Q: What does PBEsol, on the structure from r2SCAN+U, of the electrons alone, at long wavelengths give for gamma-lithium iron dioxide (#141)?
A: The refractive index in PBEsol is 3.818 and the birefringence in PBEsol is 0.916.
In the lab, LiFeO2 (phase not stated) shows a refractive index of 2.14 (at 589 nm).